Calculated properties

We ran HSE06 fit to orders on orthorhombic MnFeBO4 (Pnma) (transition: Curie) and found that its mean-field estimate of the Curie point from Jij fitted to HSE06 spin-configuration energies is 283 K, its θCW (HSE06, fit to magnetic configurations) is -398 K and its magnon bandwidth from HSE06 energy mapping is 31 meV.